Task: estimate the r2SCAN result for Sc$_{5}$NS$_{4}$ (No. 87).
Answer: N_3d(E$_{F}$) of Sc in states/(eV·Sc atom) 0.86, N_2p(E$_{F}$) of N in states/(eV·N atom) 0.039 and N_3p(E$_{F}$) of S in states/(eV·S atom) 0.060

Q: What does r2SCAN give for Ni$_{6}$InSb (No. 25)?
A: The N_3d(E$_{F}$) of Ni in states/(eV·Ni atom) is 0.65, the N_5s(E$_{F}$) of In in states/(eV·In atom) is 0.038, the N_5p(E$_{F}$) of In in states/(eV·In atom) is 0.21, the N_5s(E$_{F}$) of Sb in states/(eV·Sb atom) is 0.046 and the N_5p(E$_{F}$) of Sb in states/(eV·Sb atom) is 0.26.